Compound; Symmetry; Theory; Birefringence at 589 nm, if that lies below the direct gap; Refractive index at 589 nm, if that lies below the direct gap
Ba2SrSn2O7; I4/mmm; r2SCAN with independent particles and HSE06's gap, at 589 nm; 0.023; 1.97
α-Cs3Sb2Cl9; P-3m1; r2SCAN+rVV10 with independent particles and HSE06's gap, at 589 nm; 0.012; 2.12
Sr3InRhO6; R-3c, No. 167; r2SCAN+rVV10 with independent particles and HSE06's gap, at 589 nm; 0.156; 2.13
K4TiSe4; Pnma; r2SCAN+rVV10 with independent particles and HSE06's gap, at 589 nm; 0.024; 2.18
Cd3Zn2(PO4)2; P2_1/c, No. 14; r2SCAN+rVV10 with independent particles and HSE06's gap, at 589 nm; 0.976; 2.52
BaTe2O6; P312, No. 149; r2SCAN+rVV10 with independent particles and HSE06's gap, at 589 nm; 0.150; 2.13
TiGeO3; R-3, No. 148; r2SCAN with independent particles and HSE06's gap, at 589 nm; 0.216; 2.41
NaCuCO3; P2_1/m, No. 11; r2SCAN+rVV10 with independent particles and HSE06's gap, at 589 nm; 0.358; 1.93
Si3Cl4F6; P-1, No. 2; r2SCAN+rVV10 with independent particles and HSE06's gap, at 589 nm; 0.194; 1.61
barium trisulfide (BaS3); P-42_1m, No. 113; r2SCAN+rVV10 with independent particles and HSE06's gap, at 589 nm; 0.181; 2.53
Ca2SiSe4; Pnma; r2SCAN+rVV10 with independent particles and HSE06's gap, at 589 nm; 0.059; 2.30